RbPbBr₃ (Pnma); DFT-r2SCAN; total magnetic moment: 0.00 μB per formula unit
PdFe₈Pt₃ (P2/m); DFT-r2SCAN (remark: another spin order may be lower); magnetic moment: 25.7 μB/formula unit